Crystal & Symmetry & Theory & Result \\
\hline
Se$_{2}$PtS$_{6}$ & C2/m, No. 12 & HSE06+D3(BJ) & conventional cell volume 353.9 Å³; number of atoms in the cell 18 \\
NaCl-type BaPo & - & PBEsol+D3 & conventional cell volume 344.0 Å³; number of formula units Z 4 \\